With DFT-r2SCAN, we obtain for MgNi<sub>2</sub>Cu<sub>3</sub> (P6/mmm) a density of states within about 0.4 eV of the Fermi level of 0.678 states/eV per atom.

Calculations on a neutral Cu interstitial in NbCuSe2 (P63mc) (32-atom cell) with DFT-PBEsol yield a density of states within about 0.4 eV of the Fermi level of 0.221 states/eV per atom.

With optB88-vdW, we obtain for ordered TiIn<sub>0.5</sub>Ga<sub>0.5</sub> (P4/mmm) a density of states within about 0.4 eV of the Fermi level of 0.740 states/eV per atom.

Calculations on HfTiVTa2C5 (Pm, no. 6) (+2.4% isotropic strain within the (001) plane) with DFT-HSE06 yield a density of states within about 0.4 eV of the Fermi level of 0.234 states/eV per atom, an energy relative to the unstrained cell of 22.67 meV/atom and a mean in-plane stress, positive in tension of 13.64 GPa.

Calculations on SrRh<sub>2</sub>As<sub>2</sub> (100) (P2<sub>1</sub>/c) (thickness t = 8.4 Å) with DFT-HSE06 yield a density of states within about 0.4 eV of the Fermi level of 0.237 states/eV per atom.

With DFT (LDA), we obtain for a Nb dopant on a Zr site (Nb<sub>Zr</sub>) in Y<sub>4</sub>ZrSi<sub>3</sub> (P-31m) (sublattice concentration 1/4) a density of states within about 0.4 eV of the Fermi level of 0.793 states/eV per atom.

With BEEF-vdW, we obtain for CrPt<sub>2</sub>Ag (P4/mmm) a density of states within about 0.4 eV of the Fermi level of 0.679 states/eV per atom and a largest spin moment on one atom of 2.533 μB.

Calculations on MgMo<sub>2</sub>O<sub>4</sub> (Fd-3m) (under an applied pressure of 9 GPa) with DFT-HSE06 yield a density of states within about 0.4 eV of the Fermi level of 0.317 states/eV per atom.

Calculations on NiAuSn4 (P4/mmm) with DFT-r2SCAN yield a density of states within about 0.4 eV of the Fermi level of 0.434 states/eV per atom and a highest zone-centre vibration of the computed cell of 161.5 cm⁻¹.

Calculations on La<sub>2</sub>AuZnAg<sub>2</sub> (Cm) with DFT-HSE06 yield a density of states within about 0.4 eV of the Fermi level of 0.590 states/eV per atom.

Calculations on an Al dopant on a Ge site (Al<sub>Ge</sub>) in Sc<sub>5</sub>Ge<sub>3</sub> (P6<sub>3</sub>/mcm) (sublattice concentration 1/12) with BEEF-vdW yield a density of states within about 0.4 eV of the Fermi level of 0.698 states/eV per atom.

Calculations on Co<sub>6</sub>Pd<sub>2</sub>SiGe<sub>3</sub> (P3m1) (fixed Co<sub>6</sub>Ni<sub>2</sub>SiGe<sub>3</sub> cell) with DFT-PBEsol yield a density of states within about 0.4 eV of the Fermi level of 0.867 states/eV per atom.